First-principles data

PBEsol run on orthorhombic NiSi (nickel monosilicide) (No. 47) finished: volume of the conventional unit cell = 22.00 Å³, number of atoms in the cell = 2